First-principles data

Calculations on Rh2CoSe6 [C2/m] with PET-OMat-S (machine-learned potential) yield a K0 of 88 GPa.

Calculations on Ru2Rh3 [C2/m] with DFT-r2SCAN yield a K0 of 303 GPa.

With DFT-r2SCAN, we obtain for Ti3Pt4Bi2Sb2 [I-42m] a K0 of 124 GPa.

With PET-MAD-S 1.6 (machine-learned potential), we obtain for Ta2Nb2C3 [C2/m] a K0 of 224 GPa.

Calculations on NiRh6Cu [C2/m] with DFT-r2SCAN yield a K0 of 254 GPa.

Calculations on Zr6MoZn5 [Cmmm] with DFT-r2SCAN yield a K0 of 119 GPa.

Calculations on Rb2Li2CeSe4 [C2/m] with r2SCAN+rVV10 yield a K0 of 31 GPa.

Calculations on Sr3Hf2VO9 [C2/m] with r2SCAN+U yield a K0 of 172 GPa.